amorphous Dy0.7Ge0.3O1.65 on 4H-SiC / r2SCAN with hybrid band edges (remark: a learned potential made the glass; 4f levels left out) / hole barrier: 2.338 eV
crystalline Al3W/a-Al2O3, interfacial oxygen 2 nm⁻² / r2SCAN with HSE06 band edges (remark: a learned potential made the glass; doubtful) / hole barrier: 4.642 eV
Ti3Mg/a-ZrO2 / r2SCAN with HSE06 band edges (remark: a learned potential made the glass; doubtful) / hole barrier: 4.298 eV
crystalline AlTa/a-ZrO2, interfacial oxygen 7 nm⁻² / r2SCAN with HSE06 band edges (remark: a learned potential made the glass; doubtful) / hole barrier: 4.085 eV
crystalline ZrN/a-HfO2, interfacial oxygen 4.5 nm⁻² / r2SCAN with HSE06 band edges (remark: a learned potential made the glass; doubtful) / hole barrier: 3.828 eV
crystalline Cu/a-HfSiO4 / r2SCAN with HSE06 band edges (remark: a learned potential made the glass; doubtful) / hole barrier: 4.018 eV
crystalline AuTc on amorphous ZrO2 with 7 O/nm² between them / r2SCAN with HSE06 band edges (remark: a learned potential made the glass; doubtful) / hole barrier: 2.574 eV
Cd3Lu/a-HfO2 / r2SCAN with HSE06 band edges (remark: a learned potential made the glass; doubtful) / hole barrier: 4.396 eV
Ru3Ag on amorphous Al2O3 / r2SCAN with HSE06 band edges (remark: a learned potential made the glass; doubtful) / hole barrier: 4.125 eV
IrRu/a-ZrO2 / r2SCAN with HSE06 band edges (remark: a learned potential made the glass; doubtful) / hole barrier: 3.229 eV
crystalline Ta3MoN4 on amorphous HfO2 with 4.5 O/nm² between them / r2SCAN with HSE06 band edges (remark: a learned potential made the glass; doubtful) / hole barrier: 3.326 eV
crystalline Ti3Cd on amorphous HfO2 with 4.5 O/nm² between them / r2SCAN with HSE06 band edges (remark: a learned potential made the glass; doubtful) / hole barrier: 4.356 eV
P-3m1 ZrTe2(0001) on Pm-3m CsPbCl3(100) / r2SCAN+rVV10 with HSE06 band edges (remark: this method failed a lab check: a barrier's change between two metals on one substrate) / hole barrier: -0.0477 eV
amorphous Y0.9Nb0.1O1.6 on GaN / r2SCAN with hybrid band edges (remark: a learned potential made the glass) / hole barrier: 1.291 eV
crystalline ZrC/a-ZrO2, interfacial oxygen 4.5 nm⁻² / r2SCAN with HSE06 band edges (remark: a learned potential made the glass; doubtful) / hole barrier: 4.398 eV
Nb2CS2 contact to PbI2 monolayer / r2SCAN+rVV10 with HSE06 band edges (remark: this method failed a lab check: a barrier's change between two contacts, against spectra) / hole barrier: 1.015 eV